{"compound": "AgBiF4", "space_group": "No. 141", "system": "(001) plane strained biaxially by +1.6%", "method": "r²SCAN", "cell volume per atom [Å3/atom]": 15}